Computed values

aluminium monoxycarbide (space group I-42d, No. 122) was studied in DFT (r2SCAN), where its cell volume V equals 178.3 Å³ and its number of atoms in the cell equals 16.
Within r²SCAN+rVV10, La3BiSe3 (space group R3c) is found to have a cell volume (hexagonal axes, Z = 6) of 1194 Å³ and a volume per atom of 28.44 Å³.
Ni2SiO4 (space group Pnma) was studied in r²SCAN+U, where its cell volume (Z = 4) equals 284.2 Å³.
Within vdW-DF2, MgTe3 (space group P-421m, No. 113) is found to have a volume of the unit cell (Z = 2) of 317.7 Å³.
Within r²SCAN+rVV10, Ga4SnSb2Se (space group I-42m, No. 121) is found to have a conventional cell volume (16 atoms) of 439.5 Å³ and a volume per atom of 27.47 Å³.
Within hybrid DFT (HSE06), Ta2W2Nb (space group I4mm, No. 107) is found to have a unit cell volume (10 atoms) of 170.0 Å³.
BaBePH (space group P3m1, No. 156) was studied in r²SCAN+D3(BJ)-ATM, where its conventional cell volume (Z = 1) equals 68.69 Å³ and its volume per atom equals 17.17 Å³.
Within DFT (PBEsol), copper(II) sulphide (space group F-43m, No. 216) is found to have a volume of the conventional unit cell (8 atoms) of 134.5 Å³.
ZnGa2SnN4 (space group I-42m, No. 121) was studied in DFT (PBEsol), where its cell volume V (Z = 2) equals 197.4 Å³ and its volume per atom equals 12.34 Å³.
Within optB88-vdW, Sn2Si3 (space group Imm2, No. 44) is found to have a unit cell volume (20 atoms) of 527.5 Å³.
Within DFT (r2SCAN), Ni2Rh6Pt (space group C2/m) is found to have a cell volume of 240.3 Å³, a number of atoms in the cell of 18 and a volume per atom of 13.35 Å³.
Within DFT (PBEsol), Cd2ZnHgTe4 (space group Pm, No. 6) is found to have a conventional cell volume (8 atoms) of 260.8 Å³ and a volume per atom of 32.60 Å³.
Within DFT (LDA), CaZn3Cu2 (space group Cmmm) is found to have a conventional cell volume (Z = 2) of 180.1 Å³.
Within r²SCAN+rVV10, corundum-type divanadium trioxide is found to have a unit cell volume (hexagonal axes) of 294.6 Å³ and a number of atoms in the cell of 30.
zinc blende yttrium(III) nitride was studied in PET-MAD-S 1.6 (machine-learned potential), where its unit cell volume equals 145.9 Å³ and its number of atoms in the cell equals 8.
Within DFT (r2SCAN), ZrNbO4F (space group P2221, No. 17) is found to have a cell volume V of 186.6 Å³ and a number of formula units Z of 2.
KPtGa6 (space group P4/mmm, No. 123) was studied in r²SCAN+rVV10, where its cell volume V (8 atoms) equals 155.8 Å³.
Within PBEsol+D3, Li2MgZnH6 (space group R3, No. 146) is found to have a conventional cell volume (hexagonal axes) of 256.3 Å³, a number of formula units Z of 3 and a volume per atom of 8.544 Å³.
Within rVV10, delta′-niobium(III) nitride is found to have a cell volume (Z = 2) of 44.05 Å³.
tricalcium diphosphide (space group P-3m1, No. 164) was studied in r²SCAN+rVV10, where its conventional cell volume (5 atoms) equals 130.7 Å³.
Within PET-OMat-S (machine-learned potential), Mg2TlGa (space group F-43m) is found to have a unit-cell volume (Z = 4) of 367.9 Å³ and a volume per atom of 23.00 Å³.
Within DFT (r2SCAN), AlF (space group P3) is found to have a conventional cell volume (Z = 37) of 987.2 Å³.
Within DFT (LDA), MgSnO2 (space group P4mm) is found to have a cell volume of 66.05 Å³ and a number of atoms in the cell of 4.
orthorhombic zinc silicon nitride was studied in hybrid DFT (HSE06), where its unit-cell volume (Z = 4) equals 164.8 Å³ and its volume per atom equals 10.30 Å³.
Within r²SCAN+rVV10, Rb2PrDyTe4 (space group P2/m, No. 10) is found to have a conventional cell volume of 304.2 Å³ and a number of formula units Z of 1.
Within PET-MAD-S 1.6 (machine-learned potential), GeSi7 (space group Cmm2, No. 35) is found to have a volume of the conventional unit cell of 346.2 Å³ and a number of formula units Z of 2.
Li4Au2InSn (space group R3m) was studied in DFT (r2SCAN), where its cell volume V (hexagonal axes) equals 408.2 Å³ and its number of formula units Z equals 3.
Within DFT (r2SCAN), Ru3IrGa3Si2 (space group I4mm) is found to have a volume of the conventional unit cell (18 atoms) of 241.0 Å³.
thallium calcium chloride (space group Pm-3m, No. 221) was studied in hybrid DFT (HSE06), where its unit cell volume equals 155.6 Å³ and its number of formula units Z equals 1.
Within DFT (r2SCAN), Li2Ga2SiS6 (space group Cc, No. 9) is found to have a unit cell volume (44 atoms) of 913.1 Å³.
Within r²SCAN+D3(BJ)-ATM, TaWMo2N4 (space group Pmm2, No. 25) is found to have a unit cell volume (8 atoms) of 81.85 Å³.
Within r²SCAN+U, AuVF7 (space group Pm, No. 6) is found to have a unit cell volume of 135.7 Å³, a number of formula units Z of 1 and a volume per atom of 15.08 Å³.